Simulation summary

Within vdW-DF-C09, TiCd2 (space group No. 129) is found to have a unit cell volume of 111.7 Å³ and a number of atoms in the cell of 6.
ZnCd3Te4 (space group No. 215) was studied in bond-order (force field), where its unit cell volume equals 258.1 Å³, its number of formula units Z equals 1 and its volume per atom equals 32.26 Å³.
Within HSE06 hybrid DFT, K2Rh2SeS3 (space group No. 8) is found to have a unit cell volume of 332.5 Å³ and a number of formula units Z of 2.
Within r2SCAN meta-GGA, Li3GaP2O8 (space group No. 12) is found to have a unit cell volume (28 atoms) of 263.6 Å³.
V2MnFe (space group No. 123) was studied in PET-OMat-S (machine-learned potential), where its unit cell volume equals 47.31 Å³ and its number of atoms in the cell equals 4.
Y2RhGa (space group Fm-3m) was studied in r2SCAN+rVV10, where its unit cell volume equals 338.7 Å³ and its number of formula units Z equals 4.
Na3CrBr6 (space group No. 163) was studied in r2SCAN meta-GGA, where its unit cell volume (20 atoms) equals 574.3 Å³.
MgZnZr2Rh2 (space group Imma) was studied in HSEsol, where its unit cell volume equals 398.5 Å³, its number of formula units Z equals 4 and its volume per atom equals 16.60 Å³.
Ru2ZnSn (space group No. 123) was studied in optB88-vdW, where its unit cell volume equals 62.65 Å³ and its number of formula units Z equals 1.
Within optB88-vdW, Y3ScGeBiTe2 (space group No. 6) is found to have a unit cell volume of 224.9 Å³ and a number of atoms in the cell of 8.
Within MACE-MPA-0 (machine-learned potential), Ni5Co6 (space group No. 12) is found to have a unit cell volume of 240.7 Å³ and a number of atoms in the cell of 22.
Within r2SCAN+rVV10, Ta4ReTe10 (space group No. 8) is found to have a unit cell volume of 805.1 Å³ and a number of formula units Z of 2.
Within DFT (PBE), ordered Ga0.8Al0.2N (space group No. 44) is found to have a unit cell volume of 230.8 Å³ and a number of atoms in the cell of 20.
Within PBEsol+D3(BJ), GeP (space group No. 12) is found to have a unit cell volume (8 atoms) of 161.0 Å³ and a volume per atom of 20.13 Å³.
InOBr (space group No. 59) was studied in DFT (PBE), where its unit cell volume (6 atoms) equals 148.1 Å³.
Within r2SCAN+rVV10, Tm2InTe (space group No. 63) is found to have a unit cell volume (16 atoms) of 429.9 Å³.
Within r2SCAN+rVV10, Ra2PbSn2S5 (space group No. 2) is found to have a unit cell volume of 579.0 Å³ and a number of formula units Z of 2.
Within DFT (PBEsol), BaAg2AlS4 (space group I222) is found to have a unit cell volume of 351.6 Å³, a number of formula units Z of 2 and a volume per atom of 21.97 Å³.
Within DFT-LDA, Pb3Ge5 (space group C222) is found to have a unit cell volume (16 atoms) of 359.6 Å³.
Within HSE06 hybrid DFT, Pb4Sb2O (space group I4/mmm) is found to have a unit cell volume (Z = 2) of 395.6 Å³.
Li2HfF6 (space group No. 162) was studied in r2SCAN-L, where its unit cell volume equals 96.30 Å³, its number of atoms in the cell equals 9 and its volume per atom equals 10.70 Å³.
Within r2SCAN+D4, SiH2IF (space group No. 11) is found to have a unit cell volume of 201.1 Å³ and a number of formula units Z of 2.
Ba6Si2O (space group P21/c) was studied in r2SCAN meta-GGA, where its unit cell volume (18 atoms) equals 678.4 Å³.
V8PtSi7As8 (space group P-4m2) was studied in r2SCAN meta-GGA, where its unit cell volume equals 349.0 Å³ and its number of atoms in the cell equals 24.